[EAM (force field)] W4Ti (R-3m): G_Hill = 126.6 GPa, Young's modulus (Voigt–Reuss–Hill average) = 322.9 GPa, stiffness matrix element C11 = 422.0 GPa, stiffness matrix element C12 = 159.8 GPa, stiffness matrix element C13 = 143.6 GPa, stiffness matrix element C33 = 417.2 GPa